Simulation summary

- IrReAs2Te2 (P21): r2SCAN+rVV10 volume of the conventional unit cell (12 atoms) 243.2 Å³
- InSc2AlN4 (I-4m2): MACE-MPA-0 (machine-learned potential) volume of the conventional unit cell 178.6 Å³, number of atoms in the cell 16, volume per atom 11.16 Å³
- Y2MnCo2Si5 (C2/c, No. 15): DFT-r2SCAN volume of the conventional unit cell 595.2 Å³, number of formula units Z 4
- Cs2KWBrCl5 (I4mm, No. 107): BLYP volume of the conventional unit cell (Z = 2) 678.0 Å³
- YSc2Ti3Pt3 (Amm2, No. 38): DFT-r2SCAN volume of the conventional unit cell (18 atoms) 346.3 Å³, volume per atom 19.24 Å³
- V2Nb4C3 (P-3m1, No. 164): r2SCAN+SOC volume of the conventional unit cell 117.5 Å³, number of formula units Z 1
- Ca2Ru2O7 (Ima2, No. 46): DFT-r2SCAN volume of the conventional unit cell (Z = 4) 533.3 Å³, volume per atom 12.12 Å³
- AgCu2SbTe4 (I-42m, No. 121): DFT-r2SCAN volume of the conventional unit cell (Z = 2) 472.6 Å³
- NaLi2SeCl (I4mm): vdW-DF2 volume of the conventional unit cell (Z = 2) 231.2 Å³, volume per atom 23.12 Å³
- BaGe2 (P6/mmm, No. 191): MACE-MPA-0 (machine-learned potential) volume of the conventional unit cell (Z = 1) 88.38 Å³
- Sr4Zn2N2AsP (Pm, No. 6): DFT-HSE06 volume of the conventional unit cell 223.2 Å³, number of formula units Z 1
- Cr (Fm-3m): TPSS volume of the conventional unit cell (4 atoms) 45.97 Å³, volume per atom 11.49 Å³
- CaIr2In2 (I4/mmm, No. 139): DFT-PBEsol volume of the conventional unit cell 212.2 Å³, number of atoms in the cell 10
- TaAl (Pm-3m, No. 221): DFT (LDA) volume of the conventional unit cell 31.89 Å³, number of formula units Z 1
- Mg3Pd (P63cm): DFT-r2SCAN volume of the conventional unit cell 460.6 Å³, number of atoms in the cell 24
- wurtzite MgO: PW91 volume of the conventional unit cell 49.36 Å³, number of atoms in the cell 4, volume per atom 12.34 Å³
- CaAg2Bi2 (Cmcm, No. 63): r2SCAN+rVV10 volume of the conventional unit cell 498.6 Å³, number of atoms in the cell 20
- Cu2Co2PtNi (P4/mmm): WC volume of the conventional unit cell 69.66 Å³, number of formula units Z 1, volume per atom 11.61 Å³
- Sc2VNiOs4B2 (P4/mbm, No. 127): DFT-PBEsol volume of the conventional unit cell (Z = 2) 252.0 Å³
- Ba4Mo2SO7 (C2/m, No. 12): DFT-r2SCAN volume of the conventional unit cell (Z = 2) 471.6 Å³, volume per atom 16.84 Å³
- Ag8Cd3ZrGe4Te12Se4 (Cm, No. 8): r2SCAN+rVV10 volume of the conventional unit cell 1944 Å³, number of formula units Z 2
- Ta2NiAs (P21/m, No. 11): DFT-r2SCAN volume of the conventional unit cell 121.0 Å³, number of formula units Z 2
- rocksalt ScN (Fm-3m, No. 225): MACE-MPA-0 (machine-learned potential) volume of the conventional unit cell (8 atoms) 92.12 Å³, volume per atom 11.52 Å³
- Sc2S5O13 (P-1, No. 2): r2SCAN+rVV10 volume of the conventional unit cell (Z = 2) 514.0 Å³
- Cs2AuBr5 (I4mm): r2SCAN+rVV10 volume of the conventional unit cell 594.2 Å³, number of atoms in the cell 16, volume per atom 37.14 Å³
- Y4PtTe2Se (P2/m): r2SCAN+rVV10 volume of the conventional unit cell (8 atoms) 215.0 Å³, volume per atom 26.88 Å³
- AuAgSn4 (P4/mmm, No. 123): HISS volume of the conventional unit cell (6 atoms) 151.8 Å³, volume per atom 25.31 Å³
- Ni5Cu (P4/mmm, No. 123): DFT-r2SCAN volume of the conventional unit cell 63.91 Å³, number of atoms in the cell 6
- TaW2Co2NiB3 (Pnma): DFT-r2SCAN volume of the conventional unit cell (36 atoms) 371.5 Å³
- Zr3NbO8 (Pmm2, No. 25): DFT-PBEsol volume of the conventional unit cell 130.9 Å³, number of formula units Z 1
- PdCuAu6 (P4/mmm): DFT-r2SCAN volume of the conventional unit cell 131.8 Å³, number of formula units Z 1, volume per atom 16.48 Å³
- NaLuTe2 (R-3m, No. 166): DFT-r2SCAN volume of the conventional unit cell (hexagonal axes) 367.7 Å³, number of formula units Z 3